Calculated properties

Compound; Symmetry; Method; Unit-cell volume [Å³]; Number of formula units Z
magnesium zinc telluride MgZn4Te5; P3m1, trigonal; DFT-r2SCAN; 591.8; 2